r2SCAN+SOC predicts that Ti2CrB6 (space group P6/mmm) has an orbital moment of Ti for c-axis magnetisation of 0.007 μB and a local orbital moment on Ti for spin quantisation along the a axis of 0.004 μB.